Computed values

According to optB88-vdW, InAl4PAs4 in Imm2 has a unit cell volume (20 atoms) of 482.4 Å³.

At the DFT-HSE06 level, Ag3AuSb4Te4 in Cm (remark: doubtful: it relaxed to a cell whose proportions differ from the given one's by over 8%) shows a unit-cell volume (Z = 2) of 699.4 Å³ and a volume per atom of 29.14 Å³.

At the DFT-r2SCAN level, Li2FeAgAs2 in P-4m2 shows a unit cell volume (6 atoms) of 104.6 Å³.

At the DFT-PBEsol level, SrCu4Ag in F-43m shows a unit-cell volume of 372.7 Å³, a number of atoms in the cell of 24 and a volume per atom of 15.53 Å³.

According to AM05, wurtzite-derived Mg2SbN3 in Cmc21 has a volume of the unit cell (Z = 4) of 334.3 Å³.

According to PET-MAD-S 1.6 (machine-learned potential), HfZrMoSi2 in Cmmm has a cell volume V (20 atoms) of 335.7 Å³.

At the PET-OMat-S (machine-learned potential) level, Sc2TiO5 in Cmcm shows a unit cell volume of 409.7 Å³, a number of formula units Z of 4 and a volume per atom of 12.80 Å³.

At the DFT-r2SCAN level, Bi2AlGaO6 in Cm shows a unit cell volume of 249.9 Å³, a number of formula units Z of 2 and a volume per atom of 12.50 Å³.

At the DFT-PBEsol level, lanthanum orthotantalate in P2/c shows a unit-cell volume of 162.6 Å³ and a number of atoms in the cell of 12.

At the r2SCAN+rVV10 level, V3Sb4 in C2/m shows a unit cell volume of 297.5 Å³ and a number of atoms in the cell of 14.

At the DFT-PBEsol level, HgTe in P3221 shows a cell volume V of 179.0 Å³ and a number of atoms in the cell of 6.

At the PET-OMat-S (machine-learned potential) level, In2Al3As3P2 in R3m shows a unit-cell volume (hexagonal axes) of 739.1 Å³, a number of formula units Z of 3 and a volume per atom of 24.64 Å³.

According to r2SCAN+rVV10, KHfS2 in R-3m has a unit cell volume (hexagonal axes) of 259.6 Å³ and a number of atoms in the cell of 12.

According to DFT-r2SCAN, Ba3Cu2Al7 in R-3m has a unit cell volume (hexagonal axes, Z = 3) of 811.4 Å³.

At the DFT-PBE level, Al4N3P in Pm shows a unit cell volume (Z = 1) of 101.8 Å³.

At the r2SCAN+rVV10 level, Pd2Si in Fm-3m shows a volume of the conventional unit cell of 182.8 Å³ and a number of formula units Z of 4.